Simulation summary

Calculations on Y₃Sc₂In₂N₇ in I4/mmm, no. 139 with HSE12s yield a unit cell volume (28 atoms) of 364.9 Å³.